Simulation summary

a fit to the RPA's screening (on r²SCAN's bands) gives BaGa2As2 [P21/c, #14] a range-separation parameter of 1.19 Å⁻¹.